Calculated properties

compound, symmetry, functional, result
AuCl6V, P-1, r²SCAN+U+rVV10, cell volume V 403.0 Å³; number of formula units Z 2
AsC2SnTa4, P-6m2, r²SCAN+SOC, cell volume V 119.6 Å³; number of atoms in the cell 8; volume per atom 14.95 Å³
AuBr2CsI, I4/mmm, B1WC, cell volume V 723.4 Å³; number of atoms in the cell 20
NiZn5, Amm2, r²SCAN, cell volume V 158.2 Å³; number of formula units Z 2
Na2SrSiO4, I-42m, PBEsol, cell volume V (16 atoms) 209.5 Å³
CsF6NaPb2, R3, PBE, "cell volume V (hexagonal axes, 30 atoms) 620.6 Å³"
TlAsO2, Pbcm, r²SCAN+rVV10, cell volume V 287.2 Å³; number of atoms in the cell 16
AuLiSb2, C2/m, optB88-vdW, cell volume V (Z = 2) 180.5 Å³
Nb2O8TiZr, P-42m, SevenNet-l3i5+D3(BJ) (machine-learned potential), cell volume V 128.6 Å³; number of formula units Z 1; volume per atom 10.72 Å³
As4HfIr3Rh3, Amm2, rev-vdW-DF2, cell volume V 349.4 Å³; number of formula units Z 2
Bi2Fr2Pd, Cmcm, r²SCAN+rVV10, cell volume V (20 atoms) 832.4 Å³; volume per atom 41.62 Å³
HfI2Te2, P-1, r²SCAN+D3(BJ), cell volume V 352.3 Å³; number of formula units Z 2
LiSb3Si2, Imm2, r²SCAN+SOC, cell volume V 335.3 Å³; number of formula units Z 2
Ni3PdPt4Si8, Pm, PBEsol, cell volume V (Z = 1) 219.8 Å³
BaO8P2Zn2, P-3, r²SCAN, cell volume V 197.7 Å³; number of atoms in the cell 13; volume per atom 15.21 Å³
Ga3PAs2, Cmc21, PBEsol, cell volume V (24 atoms) 521.6 Å³
BaSr2In2, P4/mbm, r²SCAN, cell volume V (Z = 2) 400.6 Å³; volume per atom 40.06 Å³
BeCu2SnTe4, I-42m, PET-OMat-S (machine-learned potential), cell volume V 440.2 Å³; number of formula units Z 2
Cd2Hg2MgSe5, I-4m2, PET-OMAD-S (machine-learned potential), cell volume V 560.0 Å³; number of atoms in the cell 20
Ca2CuSb2, Cmc21, r²SCAN+rVV10, cell volume V 532.6 Å³; number of atoms in the cell 20
Sr3PbF8, Cmmm, PBE, cell volume V (Z = 2) 408.9 Å³
Ca2Pd2In3, C2/m, r²SCAN, cell volume V 320.9 Å³; number of atoms in the cell 14
Hg8S6SeTe, Pm, PBEsol, cell volume V 432.2 Å³; number of formula units Z 1
Ca3Zn3BiAs2H3, R3, PBEsol, cell volume V (hexagonal axes) 634.4 Å³; number of atoms in the cell 36